At the r²SCAN+rVV10 level, rhombohedral LaAlO3(10-14)/tetragonal Ga2AsP(112) [zincblende (110)] shows a W_sep of 1.59 J m⁻², a closest atomic contact across the interface of 1.94 Å and an interface dipole barrier of -1.88 eV.
At the r²SCAN+rVV10 level, cubic MgAl2O4(110)/spinel Co3O4(110) shows a W_sep of 4.85 J m⁻², a closest atomic contact across the interface of 1.90 Å and an interface dipole barrier of -0.86 eV.
At the r²SCAN+rVV10 level, cubic Nb3Sn(100)/cubic BaSe(100) (remark: this method failed a lab check: work of separation) shows a W_sep of 1.02 J m⁻².
At the r²SCAN+rVV10 level, tetragonal HgCdTe2(100) [zincblende (110)]/tetragonal Zn3P2(100) shows a W_sep of 0.62 J m⁻², a closest atomic contact across the interface of 2.50 Å and an interface dipole barrier of -0.32 eV.
At the r²SCAN+rVV10 level, tetragonal MnO2(100)/rhombohedral BaSnF6(11-20) shows a W_sep of 0.860 J m⁻², a closest atomic contact across the interface of 1.88 Å and an interface dipole barrier of 0.733 eV.
At the r²SCAN+rVV10 level, hexagonal NiAs(10-10)/rutile RuO2(100) shows a W_sep of 1.31 J m⁻², a closest atomic contact across the interface of 1.76 Å and a contact potential difference of -0.687 eV.
At the r²SCAN+rVV10 level, orthorhombic SrH2(100)/orthorhombic FeP2(010) shows a W_sep of 1.30 J m⁻², a closest atomic contact across the interface of 1.46 Å and an interface dipole barrier of -1.50 eV.
At the r²SCAN+rVV10 level, hexagonal MgB2(10-11)/cubic YP(100) shows a W_sep of 1.57 J m⁻², a closest atomic contact across the interface of 2.03 Å and a contact potential difference of -0.419 eV.
According to r²SCAN+rVV10, Cmce LaOS(110) on P-3m1 La2O2Se(0001) has a W_sep of 0.85 J m⁻², a closest atomic contact across the interface of 2.33 Å and an interface dipole barrier of -0.56 eV.
According to r²SCAN+rVV10, cubic SrZrO3(100)/cubic PbTe(100) has a W_sep of 0.67 J m⁻², a closest atomic contact across the interface of 2.36 Å and an interface dipole barrier of -0.72 eV.
At the r²SCAN+rVV10 level, rhombohedral Sb2TeSe2(0001)/hexagonal CdSe(10-10) shows a W_sep of 0.239 J m⁻², a closest atomic contact across the interface of 3.13 Å and an interface dipole barrier of -0.480 eV.
According to r²SCAN+rVV10, orthorhombic Mo2C(010)/tetragonal Ag4SiO4(110) (remark: this method failed a lab check: work of separation) has a W_sep of 2.88 J m⁻².
According to r²SCAN+rVV10, cubic RbF(100)/cubic LaAlO3(110) has a W_sep of 0.69 J m⁻², a closest atomic contact across the interface of 1.82 Å and an interface dipole barrier of -2.51 eV.
According to r²SCAN+rVV10, cubic Ca(111)/orthorhombic RuGa2(001) (remark: this method failed a lab check: work of separation) has a W_sep of 2.09 J m⁻².
At the r²SCAN+rVV10 level, Pt(001) on top of SrO-terminated SrTiO3(001) (cubic perovskite type) (remark: this method failed a lab check: a work of adhesion's change between two substrates) shows a W_sep of 1.34 J m⁻², an adhesion energy Wad (capped at twice the metal's surface energy) of 1.34 J m⁻² and a wetting angle θ of 118 deg.
At the r²SCAN+rVV10 level, C40 NbGe2(10-10)/tetragonal AgLaOS(102) (remark: this method failed a lab check: work of separation) shows a W_sep of 1.65 J m⁻².